* BePo (space group P63mc), (11-20) surface, sites: 1: the study of adsorption in the RPA (on RPBE's orbitals and r2SCAN+rVV10's structures) adsorption energy of CO in the RPA -0.44 eV